Within r2SCAN, triclinic B9CsH14 (space group P-1) is found to have an electron density-of-states effective mass of 5.1 m_0, an effective density of states in the conduction band at 300 K of 2.9e+20 cm^-3, an energy offset of the second conduction band from the first of 0.00 eV, a mh of 11 m_0, a hole DOS effective mass of 11 m_0 and a valence band effective density of states Nv at 300 K of 8.7e+20 cm^-3.
rhombohedral AsHgP (space group R3m) was studied in PET-OMAD-S (machine-learned potential), where its volume per atom equals 23.3 Å³/atom.
Mg10Si3O14(OH)4 (space group Pnnm) was studied in r2SCAN, where its conduction-band effective mass along a equals 0.40 m_0, its conduction-band effective mass along c equals 0.41 m_0 and its me* along b equals 0.42 m_0.
Within r2SCAN+rVV10, orthorhombic AsGaSr (space group Pnma) (temp. 300 K) is found to have a third-order force as a percentage of the second-order force for classical thermal displacements of 21, a four-phonon scattering as a percentage of all scattering of heat-carrying phonons of 5 and a percentage contribution of tunneling to thermal conductivity of 5.
Electrons in Ca3GeN3 (space group R-3) was studied in r2SCAN+SOC (remark: The undoped crystal's own electrons and holes change the coefficient by 10 μV/K or more up to 10¹⁹ per cm³ at 900 K, and the second set's often at heavier doping and lower temperature too. Those values hang on the gap, and on giving electrons and holes the same relaxation time. r2SCAN usually makes a gap too narrow. HSE06 gives these bands a gap of 1.26 eV), where its thermoelectric power at 900 K and a carrier density of 1e+18 cm⁻³ equals -270 uV/K, its thermoelectric power at 900 K and a carrier density of 1e+19 cm⁻³ equals -397 uV/K, its thermoelectric power at 900 K and a carrier density of 1e+20 cm⁻³ equals -225 uV/K and its thermoelectric power at 900 K and a carrier density of 1e+21 cm⁻³ equals -67 uV/K.
Within r2SCAN, WZn6 (space group Fm-3m) is found to have a magnetic moment per atom of 0.03 μB per atom.
Within HSE06, Cs2UO2(NO3)4 (space group P21/c) is found to have a calculated direct band gap of 4.04 eV.
K2C2 (space group I41/acd) was studied in r2SCAN, where its linear pressure coefficient of Eg equals -11.9 meV/GPa, its calculated volume deformation potential of the band gap aV equals 0.25 eV, its calculated direct band gap deformation potential ∂Eg,dir/∂ln V equals 0.05 eV and its K equals 20.7 GPa.
orthorhombic CaSiZn3 (space group Imma) was studied in r2SCAN, where its volume per atom equals 18.2 Å³/atom.
Within r2SCAN, rhombohedral H3O3Sc (space group R-3) is found to have an elastic stiffness constant C11 of 143 GPa, an elastic stiffness constant C12 of 35.8 GPa, an elastic stiffness constant C13 of 53.1 GPa, an elastic stiffness constant C33 of 124 GPa, an elastic stiffness constant C44 of 67.9 GPa and an elastic stiffness constant C14 of -21.6 GPa.
Within r2SCAN, rhombohedral Al2Ir3Ti2 (space group R-3m) is found to have an ε1 at 633 nm of 11 and an optical dielectric constant (imaginary part, 633 nm) of 20.
A sulfur dopant on a nitrogen site in trigonal CaMg2N2 (space group P-3m1) was studied in r2SCAN with HSE06 band edges (remark: further charges may be stable), where its (+/0) level relative to the valence band maximum equals 3.24 eV and its (+/0) level's depth below the conduction band minimum equals 0.02 eV.
Within HSE06, Sc3CoAl3Ge2 (space group P-62m) is found to have a min. optical phonon freq. at Γ (imag. as negative) of 177.4 cm⁻¹.
Within PBEsol+DMFT at 600 K with a fixed double counting, paramagnetic, tetragonal Ni3PdPt2 (space group P4/mmm) (double counting: fixed, kelvin: 600) is found to have a DMFT bandgap Eg in the PM phase of 0.0 eV, an effective mass enhancement from dynamical mean-field theory of 1.70, a γ_DMFT per f.u. of 46.9 mJ/(mol K²), a maximum single-axis long-lived local moment of the paramagnetic phase from DMFT of 0.40 μB and a largest DMFT instantaneous on-site magnetic moment (z component) of 1.08 μB.
An oxygen monovacancy in monoclinic K6O7Si2 (space group P21/c) (Wyck. 4e, frac. coords 0.43 0.66 0.63, defect's lowest-energy growth limit) was studied in r2SCAN with HSE06 band edges (remark: further charges may be stable), where its ΔHf (EF = E_VBM + Eg/2) equals 0.46 eV.
hexagonal As2Ba3P4Sr3 (space group P-62m) was studied in r2SCAN+rVV10, where its principal component of the electric field gradient at the phosphorus site equals 11.5 ×10²¹ V/m² and its ηQ(P) equals 0.00.